Computed values

Compound  Symmetry  System  Functional  First-shell Pb bond distance (max.) [Å]  Average lateral strain [%]
Mg2SnPbS2Se2  Cm  under uniaxial strain of -1% in the [001] direction  r²SCAN  3.261  0.288